DFT results

- SrCu(OH)₄·H₂O (P2/c, No. 13), (101̄)-oriented surface, H-terminated, with half a plane of O and Cu beneath, from the bulk band edges: HSE surface electron affinity 1.85 eV
- K₂CdPb (Cmcm, No. 63), (001)-oriented surface, Cd-terminated, with K₂Pb beneath, from the bulk band edges: HSE surface electron affinity 3.01 eV